Simulation summary

Task: estimate the r2SCAN+rVV10 result for Y8PTe4S3 (R-3m).
Answer: distance to the convex hull 23 meV per atom, cohesive energy E_c 5.52 eV per atom, total DOS at the Fermi energy 0.26 per eV per atom, unrenormalised electronic heat capacity coefficient 9.8 mJ/(mol K²), crystal density 5.60 g/cm3 and ΔE_f with SOC -1.918 eV per atom